Simulation summary

We ran PBE on GeLu3N (Pm-3m) and found that its unit cell volume is 96.70 Å³ and its number of atoms in the cell is 5.
We ran r²SCAN on Al3Ga2P2Sb3 (R3m) and found that its conventional cell volume (hexagonal axes) is 763.6 Å³ and its number of formula units Z is 3.
We ran LDA on K2MoF5 (P4/mmm) (remark: not the ground state) and found that its cell volume V (8 atoms) is 133.4 Å³.
When gamma-TiAl (P4/mmm) is calculated with rMS-RPBEl, the conventional cell volume (Z = 1) is 32.67 Å³ and the volume per atom is 16.34 Å³.
We ran r²SCAN on Al2Ge4Mn6Sc (P6/mmm) and found that its cell volume V (13 atoms) is 193.3 Å³.
We ran r²SCAN+D3(BJ) on BrCaO (C2/m) and found that its volume of the conventional unit cell (Z = 4) is 257.1 Å³.
When LaPt2Cu2 (P4/mmm) is calculated with HSE06, the conventional cell volume is 93.74 Å³ and the number of atoms in the cell is 5.
We ran HSE06 on CaCo2La2 (P2/m) (remark: doubtful: this method may have relaxed the cell to another structure than the given one) and found that its volume of the conventional unit cell (Z = 1) is 135.9 Å³.